Computed values

r²SCAN predicts that SrGaH₅ (Pnma) has a unit-cell volume of 352.5 Å³ and a number of atoms in the cell of 28.
EAM (force field) gives NiCu (Pmma) a conventional cell volume (4 atoms) of 46.12 Å³.
r²SCAN gives MgAg2SnTe4 (Ama2) a unit-cell volume of 1076 Å³ and a number of atoms in the cell of 32.
r²SCAN gives spinel ZnGa₂O₄ (Fd-3m) a unit-cell volume (Z = 8) of 581.8 Å³.
HSE06 gives Nb₅Fe (Cmmm) a conventional cell volume of 198.1 Å³ and a number of atoms in the cell of 12.
LDA gives ScGe2SbTe5 (P3m1) a unit cell volume (9 atoms) of 250.2 Å³.
PBE predicts that vacancy-ordered double perovskite Cs₂PdI₆ has a unit-cell volume of 1604 Å³ and a number of atoms in the cell of 36.
HSE06 gives wurtzite ZnPo a conventional cell volume of 128.1 Å³, a number of atoms in the cell of 4 and a volume per atom of 32.03 Å³.
r²SCAN gives In₃GaP₃Sb (R3m) a volume of the conventional unit cell (hexagonal axes) of 635.6 Å³ and a number of formula units Z of 3.
MACE-MPA-0 (machine-learned potential) gives Nb2TiVO8 (Pmmm) a unit cell volume (12 atoms) of 139.1 Å³.
MACE-MPA-0 (machine-learned potential) gives Mn₄P₂O₉ (Pnma) a volume of the unit cell (60 atoms) of 808.4 Å³.
optPBE-vdW predicts that Mn₂CdSi (P4/mmm) has a unit cell volume (Z = 1) of 56.71 Å³.
PBEsol+SOC gives Li₄TiS₄ (I-42m) a unit cell volume (18 atoms) of 359.2 Å³ and a volume per atom of 19.96 Å³.
PBE predicts that LiMgGa (P-62m) has a cell volume (Z = 3) of 163.3 Å³.
r2SCAN+rVV10 predicts that V₅Mo (C2/m) has a unit-cell volume of 162.3 Å³ and a number of atoms in the cell of 12.
r²SCAN predicts that SrSbAs₂ (C2/m) has a volume of the unit cell (16 atoms) of 458.2 Å³ and a volume per atom of 28.64 Å³.
r²SCAN predicts that zinc-blende SiGe (F-43m) has a volume of the unit cell (8 atoms) of 171.6 Å³.
vdW-DF-C09 predicts that Au₃Cd (Pm-3m) has a unit cell volume (Z = 1) of 71.13 Å³.
PBE predicts that PtPdCo2Ge4 (Pm) has a conventional cell volume (Z = 1) of 120.2 Å³.
rev-vdW-DF2 predicts that CdSn₂S₃ (I4/mmm) has a unit-cell volume of 281.2 Å³ and a number of formula units Z of 2.
r2SCAN+rVV10 gives As2SeS2 (C2/c) a unit cell volume (20 atoms) of 517.4 Å³.
SevenNet-0 (machine-learned potential) gives Fe₃RuAl₁₂ (Amm2) a unit cell volume of 518.5 Å³ and a number of atoms in the cell of 32.
r2SCAN+D3(BJ) predicts that TiSeTe (P63mc) has a unit cell volume of 150.8 Å³, a number of formula units Z of 2 and a volume per atom of 25.13 Å³.
LDA gives SnCdS₂ (P-6m2) a volume of the conventional unit cell of 227.1 Å³ and a number of formula units Z of 2.
r²SCAN gives SrCuN (P6₃/mmc) a cell volume of 90.54 Å³ and a number of formula units Z of 2.
PBEsol gives HgInSb (C2/m) a conventional cell volume of 309.8 Å³ and a number of formula units Z of 4.
r2SCAN+rVV10 gives Y₇Ge₆Se₂₀ (P2/m) a volume of the unit cell (33 atoms) of 907.5 Å³ and a volume per atom of 27.50 Å³.
PBE predicts that CuGaTi₂O₆ (P4/mmm) has a cell volume V of 113.8 Å³, a number of atoms in the cell of 10 and a volume per atom of 11.38 Å³.
PBE predicts that LaOs₄B₄ (F-43m) has a volume of the unit cell (36 atoms) of 460.8 Å³ and a volume per atom of 12.80 Å³.
LDA gives TiHf2Si6 (C222) a cell volume V (Z = 2) of 269.2 Å³.
LDA gives CsI₂ (C2/m) a conventional cell volume (Z = 4) of 567.9 Å³.
r²SCAN gives LiPd2Al3 (P-3m1) a unit cell volume of 84.18 Å³, a number of atoms in the cell of 6 and a volume per atom of 14.03 Å³.